First-principles data

DyAlO$_{3}$ (space group Pnma) (at 600 K) was studied in r²SCAN, where its κ$_{L}$,a equals 4.8 W/mK, its κ$_{lat}$ (b axis) equals 5.8 W/mK and its lattice thermal conductivity along the c axis equals 5.6 W/mK.
AuSb$_{2}$Xe$_{2}$F$_{12}$ (space group P$\bar{1}$) was studied in r²SCAN+rVV10, where its modulus of elasticity in shear equals 9 GPa and its Young's modulus E equals 23 GPa.
Bi$_{2}$InCrO$_{6}$ (space group P2$_{1}$/c) was studied in r²SCAN+U, where its bulk modulus B$_{0}$ equals 168 GPa.
Ce(SeO3)2 (space group P21/c) was studied in r²SCAN shifted to the HSE06 gap, where its principal refractive index at 589 nm (axis nearly normal to the ab plane) equals 2.24, its real part of the refractive index at 589 nm with the electric field 4° off the a axis equals 2.31 and its refractive index for 589 nm light polarised parallel to the b-axis equals 2.35.
Within rSCAN, TiB (space group I4$_{1}$/amd) (remark: doubtful: it includes the strain energy of another functional's geometry) is found to have a formation energy of -0.88 eV per atom. In the lab, TiB (Pnma) shows a formation enthalpy of -158.8 kJ/mol (literature value).
Within r²SCAN, La$_{3}$Mg$_{2}$Co$_{2}$ (space group C2/m) is found to have a resistivity × MFP, worst axis of 45.5 ×10⁻¹⁶ Ω m².
Within r²SCAN+SOC, negative charge carriers (e⁻) in KAg$_{2}$PS$_{4}$ (space group I$\bar{4}$2m) is found to have a peak τ-scaled power factor σS²/τ at 600 K under the constraint abs(S) ≥ 100 μV K⁻¹ of 5.7 ×10¹⁰ W/(m K² s) and a peak τ-scaled power factor σS²/τ at 900 K under the constraint abs(S) ≥ 100 μV K⁻¹ of 14 ×10¹⁰ W/(m K² s).
half-Heusler LuPtBi was studied in vdW-DF3-opt2, where its formation energy equals -0.96 eV per atom.
Within GGA-PBEsol, ordered Cs$_{1.5}$Rb$_{0.5}$Se (space group P$\bar{4}$m2) (at 0.5 GPa) is found to have a volume per atom of 44.9 Å3/atom.
Ba6Au2Al (space group Fmmm) was studied in r²SCAN+rVV10, where its average Bader charge of Ba equals 0.81 e, its average Bader charge of Au equals -1.67 e and its average Bader charge of Al equals -1.54 e.
P-site Se (Se$_\text{P}$) in Ag$_{3}$Sn$_{2}$Si$_{3}$P$_{6}$ (space group I$\bar{4}$3m) was studied in r²SCAN with HSE06 band edges, where its charge-state transition level (+/-) referenced to the VBM equals 0.39 eV and its charge-state transition level (+/-) under the CBM equals 0.12 eV.
Within r²SCAN+rVV10, KLiHfCl$_{6}$ (space group P$\bar{3}$1c) is found to have a minimum hafnium–chlorine bond distance d$_{min}$ of 2.45 Å, a minimum lithium–chlorine bond distance d$_{min}$ of 2.55 Å and a minimum potassium–chlorine bond distance d$_{min}$ of 3.07 Å.
Pd$_{2}$Au$_{3}$Sn$_{2}$ (space group C2/m) was studied in GGA-PBEsol, where its bulk modulus B$_{0}$ equals 132 GPa.
CoRuGa$_{2}$ (space group P4/mmm) was studied in r²SCAN, where its volume per atom equals 12.7 Å3/atom.
CsC$_{2}$O$_{2}$ (space group C2/m) (+2.4% uniaxial strain along [010]) was studied in MACE-MPA-0 (machine-learned potential) (remark: doubtful: it relaxed to a cell whose proportions differ from the given one's by over 8%), where its E$_{strained}$ − E$_{unstrained}$ equals 0.841 meV/atom and its σ$_{uniaxial}$ (tensile > 0) equals 0.549 GPa.
Within r²SCAN+rVV10 and r²SCAN, GeTe2 (space group I-42d) is found to have a largest longitudinal piezoelectric stress constant of 0.03 C m⁻², a maximum longitudinal piezoelectric strain constant of 0.6 pC/N, a highest piezoelectric d constant for shear deformation of 11.2 pC/N, an absolute value of the hydrostatic piezoelectric modulus d$_{h}$ of 0.0 pC/N, a maximum longitudinal piezoelectric voltage coefficient g$_{33}$* of 4.3 mV m/N and a largest electromechanical coupling k_t² of 0.1 %.
Within r²SCAN, Ca$_{3}$Fe$_{4}$P$_{4}$ (space group I$\bar{4}$3m) is found to have a formation energy of -0.77 eV per atom.
příbramite (CuSbSe$_{2}$) (space group Pnma) was studied in r²SCAN+D4, where its bulk modulus B$_{0}$ equals 47 GPa.
SrMg2Zn2 (space group C2/m) was studied in LDA, where its formation energy equals -0.14 eV per atom.
A slab model of the (001) surface of CoNi$_{2}$ (about 12 Å thick ({111} on the underlying cubic axes), with Cu for the outermost Ni) was studied in HSE, where its magnetic moment per atom equals 1.02 Bohr magnetons per atom.
Within HSE, C$_{12}$H$_{16}$AgClN$_{4}$O$_{6}$ (space group P$\bar{4}$2$_{1}$c) is found to have a theoretical bandgap energy of 6.64 eV.
MgPd$_{6}$Zn$_{5}$ (space group Cmmm) was studied in r²SCAN, where its mean imaginary dielectric constant ε₂ due to interband transitions at wavelengths of 800 to 2500 nm equals 15.
Within r²SCAN+rVV10, YPaSe4 (space group C2/m) (at 600 K) is found to have a frequency below which phonons contribute 50% of κ$_{L}$ in 100 nm grains of 48 cm⁻¹ and a frequency below which phonons contribute 90% of κ$_{L}$ in 100 nm grains of 103 cm⁻¹.
CeAg8Se6 (space group R-3, rhombohedral) was studied in r²SCAN, where its VBM-referenced center of mass of the occupied Se 4p partial DOS equals -2.34 eV.
Ba$_{2}$PdIn$_{3}$ (space group Cm) was studied in r²SCAN, where its magnetic moment per atom equals 0.00 Bohr magnetons per atom.
Holes in monoclinic InSe (space group C2/m) was studied in r²SCAN+SOC, where its S at carrier concentration 1e+18 cm⁻³ and T = 300 K equals 442 uV/K, its S at carrier concentration 1e+19 cm⁻³ and T = 300 K equals 250 uV/K, its S at carrier concentration 1e+20 cm⁻³ and T = 300 K equals 96 uV/K and its S at carrier concentration 1e+21 cm⁻³ and T = 300 K equals 41 uV/K.
Mg$_{2}$TeO$_{5}$ (space group Cmcm) was studied in GGA-PBEsol, where its volume per atom equals 12.2 Å3/atom.
BaNi$_{2}$Ga (space group P6$_{3}$/mmc) was studied in r²SCAN, where its minimum nickel–gallium bond distance d$_{min}$ equals 2.43 Å and its minimum barium–nickel bond distance d$_{min}$ equals 2.99 Å.
Fm$\bar{3}$m NaI (100)/Fm$\bar{3}$m CaTe (100) was studied in r²SCAN+rVV10, where its work of separation equals 0.589 J m-2, its shortest distance across the interface equals 3.13 Å and its dipole-induced potential shift at the interface equals -0.446 eV.
Within r²SCAN, MnPtPaO6 (space group C2/c, monoclinic) is found to have a √⟨u_a²⟩ of Mn at 298 K of 0.064 Å, an rms displacement of Mn along the b axis at 298 K of 0.076 Å, an rms vibrational amplitude of manganese in the c direction at 298 K of 0.069 Å, a √⟨u_a²⟩ of Pt at 298 K of 0.053 Å, an rms displacement of Pt along the b axis at 298 K of 0.057 Å and an rms vibrational amplitude of platinum in the c direction at 298 K of 0.062 Å.
Within r²SCAN+rVV10, I$\bar{4}$2d CdSiAs$_{2}$ (110)/P$\bar{4}$m2 HgCdTe$_{2}$ (100) [zincblende (110)] is found to have a work of separation of 0.477 J m-2, a shortest distance across the interface of 2.48 Å and a dipole-induced potential shift at the interface of 0.0764 eV.
Within LDA, S-site Br (Br$_\text{S}$) (site 1 of 2) in ordered Hf$_{0.75}$Zr$_{0.25}$S$_{0.5}$Se$_{1.5}$ (space group P3m1) (1 in 8) (remark: doubtful) is found to have a total spin moment m$_{s}$ of the cell of 0.232 μ_B and a largest local spin magnetic moment μ$_{spin}$ of 0.039 μ_B.